First-principles data

According to r²SCAN+rVV10, from the optical spectrum, Sc2BiTe (space group P6_3/mmc) has a free-carrier plasma energy of 3.14 eV.

According to PBEsol, from the optical spectrum, Hf5Al2C3 (space group R-3m) (wavelength: 633, thickness: 10) has a free-carrier plasma energy of 3.73 eV.

According to r²SCAN+rVV10, from the optical spectrum, Li2Sr3Nb4O13 (space group I4/mmm) has a free-carrier plasma energy of 2.98 eV.

At the r²SCAN, from the optical spectrum level, Sc3Co2Ga9 (space group Immm) shows a free-carrier plasma energy of 2.11 eV.

At the r²SCAN, from the optical spectrum level, rhodium ditelluride (RhTe2) (space group C2/m) shows a free-carrier plasma energy of 2.30 eV.

According to r²SCAN, from the optical spectrum, In3SnO6 (space group Ibca) has a free-carrier plasma energy of 3.02 eV.

According to r²SCAN, from the optical spectrum, Cu2MnS3 (space group Fdd2) has a free-carrier plasma energy of 3.80 eV.

At the r²SCAN+rVV10, from the optical spectrum level, Bi3SeS3 (space group P2_1/m) shows a free-carrier plasma energy of 4.00 eV.

At the r²SCAN, from the optical spectrum level, MgPd2 (space group Pnma) shows a free-carrier plasma energy of 4.68 eV.

At the r²SCAN, from the optical spectrum level, MgRh6P4 (space group P-6m2) shows a free-carrier plasma energy of 2.69 eV.

According to r²SCAN, from the optical spectrum, K5Bi2Sb2 (space group C2/m) (wavelength: 633, thickness: 10) has a free-carrier plasma energy of 1.17 eV.

According to PBEsol, from the optical spectrum, Sc7Ga2Te2 (space group Imm2) (wavelength: 633, thickness: 10) has a free-carrier plasma energy of 1.70 eV.